Computed values

Compound	Symmetry	System	Method	Remark	Result
trigonal ZrAs₂O₆F₂	No. 164	-	HSE06+D3	-	calculated Eg (direct) 5.875 eV
tetragonal Cs₃Ag₂Br	No. 123	-	TASK	-	CBM effective mass 0.48 mₑ
Mo12PtGe3	Pmmm	-	r2SCAN meta-GGA	-	n(Ge 4p) per atom summed over filled states 2.9; barycentre of the filled part of the Ge 4p band referenced to the Fermi energy -4.43 eV
cubic Au(111)/trigonal AlPO₄(0001) interface	-	-	r2SCAN+rVV10	-	shortest nearest-neighbor distance across the interface 2.33 Å; interface dipole -1.79 eV
orthorhombic NbPt₂	No. 71	-	r2SCAN meta-GGA	-	C44 162 GPa; C55 76.6 GPa; C66 148 GPa
rhombohedral PbTa₄O₁₁	No. 155	-	r2SCAN meta-GGA	-	shear modulus G 43.4 GPa; Young's modulus E 121 GPa; Poisson's ratio ν 0.39; density ρ 8.84 g/cm3; bulk modulus 183 GPa; AU 12
amorphous Si67H20N7C6 at 2.205 g/cm³	-	-	r2SCAN+rVV10	a learned potential made the glass; the alloy has partly unmixed	pressure (p) 1.0 GPa
trigonal TiSnZrS₆	No. 163	-	r2SCAN+rVV10	-	density ρ 3.786 g/cm3; nearest-neighbor distance averaged over all atoms 2.476 Å; a-axis length 6.230 Å; unit-cell edge length c 11.75 Å; mean Zr-site bond distance (CN = 6) 2.569 Å
KBiSe2	R-3m	at 300 K	r2SCAN+rVV10	-	frequency at which the normalised accumulated lattice thermal conductivity reaches 50% 51 cm^-1; frequency at which the normalised accumulated lattice thermal conductivity reaches 90% 123 cm^-1
TiSn2As4	I4/mmm	-	r2SCAN+rVV10	-	E_f -0.08 eV/atom
trigonal Ba₆Pd₂Ag	No. 162	-	r2SCAN meta-GGA	-	shear modulus G 8.2 GPa; Young's modulus E 21.2 GPa; Poisson's ratio ν 0.29; density ρ 4.48 g/cm3; bulk modulus 17.1 GPa; AU 0.03
trigonal Si₂O₃I₂	No. 150	-	r2SCAN+rVV10	-	total magnetic moment per atom 0.00 μB/atom
tetragonal Rb₂AuO₂	No. 139	-	r2SCAN+rVV10	-	valence-band separation Ev1 − Ev2 within the VBM spin channel 0.26 eV
(101̄0)-oriented hexagonal NdAuSb surface	No. 194	terminated by 0.5 Nd (out of 2 Nd) over Au (out of AuSb), Sb (out of AuSb), 1.5 Nd (out of 2 Nd) and AuSb	r2SCAN meta-GGA	-	surface formation energy 1.12 J/m^2
stannite-type copper magnesium tin sulfide	-	Sm-on-Cu substitution	HSE06 hybrid DFT	further charges may be stable; 4f levels left out	(2+/0) level relative to the valence band maximum 0.95 eV; (2+/0) level's depth below the conduction band minimum 0.53 eV
monoclinic RbAcHgSe₃	No. 11	-	r2SCAN+rVV10	-	average Rb Bader charge 0.81 e; average Hg Bader charge 0.35 e; average Ac Bader charge 2.00 e; average Se Bader charge -1.05 e